Calculated properties

- Cu₂PtGa (space group F4̄3m): r²SCAN avg. Bader vol. (Cu) 11.2 Å^3, avg. Bader vol. (Pt) 19.1 Å^3, avg. Bader vol. (Ga) 11.4 Å^3
- Nb₁₂InSn₃ (space group Pmmm): r²SCAN avg. Bader vol. (Nb) 17.6 Å^3, avg. Bader vol. (In) 20.8 Å^3, avg. Bader vol. (Sn) 22.3 Å^3
- cesium antimonide (Cs₃Sb) (space group P6₃/mmc): r2SCAN+rVV10 avg. Bader vol. (Cs) 45.2 Å^3, avg. Bader vol. (Sb) 72.4 Å^3
- RbGd₂AgS₄ (space group Cmcm): r2SCAN+rVV10 avg. Bader vol. (Rb) 25.4 Å^3, avg. Bader vol. (Ag) 19.2 Å^3, avg. Bader vol. (Gd) 17.0 Å^3, avg. Bader vol. (S) 29.8 Å^3
- C₁₂H₁₉Cl₃O₂ (space group P2₁): r2SCAN+rVV10 avg. Bader vol. (C) 7.6 Å^3, avg. Bader vol. (H) 6.8 Å^3, avg. Bader vol. (O) 15.0 Å^3, avg. Bader vol. (Cl) 28.8 Å^3
- MnRh₄ZnGa₂ (space group P4/mmm): r²SCAN avg. Bader vol. (Mn) 9.9 Å^3, avg. Bader vol. (Rh) 16.4 Å^3, avg. Bader vol. (Zn) 10.3 Å^3, avg. Bader vol. (Ga) 11.1 Å^3
- CsCl-type DyCd: r²SCAN avg. Bader vol. (Dy) 19.9 Å^3, avg. Bader vol. (Cd) 31.6 Å^3
- Ba₂Au₂P (space group C2/m): r2SCAN+rVV10 avg. Bader vol. (Ba) 27.3 Å^3, avg. Bader vol. (Au) 31.7 Å^3, avg. Bader vol. (P) 27.4 Å^3